Simulation summary

According to PBEsol+DMFT, a (10$\bar{1}$0)-oriented surface of C14 TiZn$_2$ (8.6 Å thick layer) has a Sommerfeld coefficient γ of 21.522 mJ/(mol K²).
At the PBEsol+DMFT level, ordered Zr$_{0.5}$Ti$_{0.5}$Au$_4$ (space group P4/m) shows a Sommerfeld coefficient γ of 6.025 mJ/(mol K²).
At the PBEsol+DMFT level, Ga$_2$Hf$_6$Ni (space group P$\bar{6}$2m) shows a Sommerfeld coefficient γ of 23.256 mJ/(mol K²).
At the PBEsol+DMFT level, a (110)-oriented surface of FeSc$_4$Zn$_3$ (space group P4/mmm) (6.8 Å thick layer) shows a Sommerfeld coefficient γ of 20.240 mJ/(mol K²).
According to PBEsol+DMFT, hexagonal Cr$_2$N (under uniaxial strain of +2% in the [1$\bar{1}$00] direction) has a Sommerfeld coefficient γ of 12.312 mJ/(mol K²).
At the PBEsol+DMFT level, a (110)-oriented surface of Al$_3$Co$_2$Cu (space group P4/mmm) (6.0 Å thick layer) shows a Sommerfeld coefficient γ of 19.428 mJ/(mol K²).
At the PBEsol+DMFT level, SV (space group P$\bar{6}$m2) (at the lattice parameters of NbS) shows a Sommerfeld coefficient γ of 11.114 mJ/(mol K²).
According to PBEsol+DMFT, Ga$_3$Ir$_2$RhZr$_3$ (space group P$\bar{6}$2m) has a Sommerfeld coefficient γ of 9.945 mJ/(mol K²).